Calculated properties

Y2AlTe [Cmcm] was studied in r²SCAN, where its free path beyond which half of the heat is carried at 300 K by the Boltzmann equation in r2SCAN equals 30.8 nm and its share of the heat-carrying phonons' scattering that is by four-phonon collisions at 300 K by the Boltzmann equation in r2SCAN equals 9.0 %.

Cu2ZnIn2Se3S2 [Cm] was studied in r²SCAN (remark: doubtful: the gap is so narrow that the bands may be inverted), where its hole mass (harmonic mean over directions) equals 0.258 m_e.